compound; symmetry; case; theory; result
BAlNP; Pmc21, #26; -; SCAN+rVV10; formation energy -0.46 eV per atom
Zn3Be3S5Se; P3m1, #156; +2% biaxial strain in the (0001) plane; HSE06; theoretical smallest direct gap 3.455 eV
ZnPrSbO; P4/nmm, #129; -; r2SCAN shifted to the HSE06 gap; "refractive index at long wavelengths 3.20; electronic permittivity 10.2; refractive index at 589 nm 3.72; birefringence at long wavelengths 0.174; birefringence at 589 nm 0.358; onset of direct absorption at 1 per μm 2.58 eV"
SnO(SeO3); Ima2; at 300 K; r2SCAN; median speed (heat carriers along the worst direction) 1.6 km/s